Within r²SCAN+rVV10, Sr2Ca2BiSbO (I4mm) is found to have a u_rms of Sb along c at 298 K of 0.089 Å, a square root of the mean-square displacement (MSD) of Sb along an axis normal to c at 298 K of 0.089 Å, a u_rms of O along c at 298 K of 0.132 Å and a square root of the mean-square displacement (MSD) of O along an axis normal to c at 298 K of 0.086 Å.
Within DFT (r2SCAN), WNi3Rh4 (Pmma) is found to have a worst-axis ρ0λ of 12.5 ×10⁻¹⁶ Ω m² and a degree of spin polarization of the current of 1 %.
Electrons in 1T-HfTe2 (P-3m1) was studied in r²SCAN + SOC (remark: The undoped crystal's own electrons and holes change the coefficient by 10 μV/K or more up to 10²¹ per cm³ at 300 K, up to 10²¹ at 600 K and up to 10²¹ at 900 K, and the second set's often at heavier doping and lower temperature too. Those values hang on the overlap, and on giving electrons and holes the same relaxation time. r2SCAN can close a real gap. HSE06 gives these bands no gap), where its maximum power factor divided by relaxation time at 300 K equals 9.7 ×10¹⁰ W/(m K² s), its maximum power factor divided by relaxation time at 600 K equals 26 ×10¹⁰ W/(m K² s) and its maximum power factor divided by relaxation time at 900 K equals 41 ×10¹⁰ W/(m K² s).
The (001) surface of CaSn2O5 (P-1) (top layer O, then O and Ca, from the bulk band edges) was studied in hybrid DFT (HSE06), where its CBM depth below vacuum equals 4.54 eV.
Co3Zn4 (R-3m) was studied in PBEsol+DMFT, where its largest local d moment surviving at long times in the paramagnet equals 1.479 μB, its maximum equal-time d-shell moment equals 1.772 μB and its quasiparticle mass enhancement equals 4.470.
Within HSE06 + SOC, the In0.6875Ga0.3125P/In0.5Al0.5As heterojunction, strained to InP (001) is found to have a conduction band step from In0.6875Ga0.3125P to In0.5Al0.5As of 0.147 eV, a valence band step from In0.5Al0.5As to In0.6875Ga0.3125P of -0.048 eV, a theoretical band gap of In0.6875Ga0.3125P of 1.329 eV and a theoretical band gap of In0.5Al0.5As of 1.429 eV.
SnTa3Se6 (P63/mcm) was studied in DFT (r2SCAN), where its DOS at the Fermi level (SOC included) equals 0.30 per eV per atom.
Within DFT (r2SCAN), the (110) surface of Na2UTeO7 (Ama2) (ending in O over O and O, from the bulk band edges) is found to have a surface IP of 6.97 eV.
Within DFT (r2SCAN), TaNi12Sn3 (P4/mmm) is found to have an ε″ (interband, 3 eV) of 14 and an ε″ (interband, 5 eV) of 9.0.
Within DFT (r2SCAN), LiYNi2Ge2 (P-3m1) is found to have a shortest Ni–Ge distance of 2.37 Å, a shortest Li–Ni distance of 2.53 Å and a shortest Y–Ge distance of 2.99 Å.
Within r²SCAN+rVV10, Pmmn CuTe(001) on Pbca HfO2(001) is found to have a minimum distance across the interface d_min of 3.17 Å and an interface dipole barrier of -0.41 eV.
BaSrMgTe3 (Pnma) was studied in r²SCAN+rVV10, where its rigidity modulus equals 18.0 GPa, its Young's modulus equals 45.8 GPa, its Poisson's ratio σ equals 0.27, its mass density equals 4.95 g/cc, its K equals 32.7 GPa and its AU equals 0.74.
A W dopant on a Hf site paired with a Sc dopant on a Hf site in HfZrO4 (Pc) (ordered alloy structure) was studied in PBE0, where its binding energy Eb ((Sc_Hf-W_Hf)⁺² from Sc_Hf⁰ + W_Hf⁺², isolated defects minus complex) equals 0.16 eV, its binding energy Eb ((Sc_Hf-W_Hf)⁺¹ from Sc_Hf⁻¹ + W_Hf⁺², isolated defects minus complex) equals 0.43 eV, its binding energy Eb ((Sc_Hf-W_Hf)⁰ from Sc_Hf⁻¹ + W_Hf⁺¹, isolated defects minus complex) equals 0.23 eV, its binding energy Eb ((Sc_Hf-W_Hf)⁻¹ from Sc_Hf⁻¹ + W_Hf⁰, isolated defects minus complex) equals 0.03 eV and its binding energy Eb ((Sc_Hf-W_Hf)⁻² from Sc_Hf⁻¹ + W_Hf⁻¹, isolated defects minus complex) equals -0.07 eV.
Within DFT (r2SCAN), CaLa3Ir (P-1) is found to have a saturation magnetization of 0.029 T and a DOS spin polarization at EF of -5 %.
Hf4NiGa (I422) was studied in DFT (r2SCAN), where its ε′(633 nm) equals -7.2 and its imaginary dielectric function ε2(633 nm) equals 14.
Within r²SCAN+rVV10, an orthorhombic KO(111)/monoclinic ScNbO4(010) junction is found to have a W_sep of 0.542 J/m^2, a minimum distance across the interface d_min of 1.95 Å and an interface dipole barrier of -2.35 eV.
Within DFT (r2SCAN), Pd5GaSb (P4/mmm) (remark: metallic, and in good metals electrons carry most of the heat) is found to have a Pugh's ratio B/G of 2.71, a longitudinal wave speed cL of 4.73 km/s, a transverse sound velocity of 2.35 km/s, a mean sound velocity vm of 2.64 km/s, a characteristic Debye temperature Θ of 309 K and an amorphous limit of the lattice thermal conductivity of 0.81 W/(m K).
Within r²SCAN + SOC, n-type carriers in ScInO3 (P63/mmc) is found to have a thermoelectric power (TEP) at 600 K with doping of 1e+18 per cubic centimetre of -437 μV/K, a thermoelectric power (TEP) at 600 K with doping of 1e+19 per cubic centimetre of -244 μV/K and a thermoelectric power (TEP) at 600 K with doping of 1e+20 per cubic centimetre of -91 μV/K.
Within DFT-PBEsol, MgZn2O3 (P3m1) ((0001) biaxial strain, ε = +4.5%) is found to have a minimum optical phonon frequency ω_min at the Γ point (imaginary modes negative) of 83.43 cm-1.
ScMgIr2Ga2 (P-3m1) was studied in DFT (r2SCAN), where its abs(CQ) for Mg equals 6.39 MHz, its highest NQR transition frequency for Mg equals 1.92 MHz, its electric field gradient Vzz at Ga equals 8.80 ×10²¹ V/m², its Ga-site field-gradient asymmetry parameter equals 0.00, its abs(CQ) for Ga equals 36.4 MHz and its highest NQR transition frequency for Ga equals 18.2 MHz.
Within DFT (r2SCAN), Zr2TaFe (P4mm) is found to have an electric field gradient Vzz at Ta of 14.7 ×10²¹ V/m², a Ta-site field-gradient asymmetry parameter of 0.00, an abs(CQ) for Ta of 1127 MHz, a highest NQR transition frequency for Ta of 241 MHz, an electric field gradient Vzz at Fe of -1.09 ×10²¹ V/m² and a Fe-site field-gradient asymmetry parameter of 0.00.
Within hybrid DFT (HSE06), HgPb2Sn2Te5 (Imm2) is found to have a cell volume per atom of 32.2 Å³ per atom.
Rb3SiS3 (C2/m) was studied in r²SCAN+rVV10, where its electron effective mass mn* (density of states) equals 0.91 mₑ, its NC (300 K) equals 2.2e+19 cm^-3, its energy separation to the next conduction band equals 0.83 eV, its effective mass (holes) equals 2.0 mₑ, its density of states effective mass of holes equals 3.2 mₑ and its NV (300 K) equals 1.4e+20 cm^-3.
N-type carriers in CuAu-I ordered InGaAs2 was studied in HSE06 + SOC, where its thermoelectric power (TEP) at 300 K with doping of 1e+18 per cubic centimetre equals -122 μV/K and its thermoelectric power (TEP) at 300 K with doping of 1e+19 per cubic centimetre equals -37 μV/K.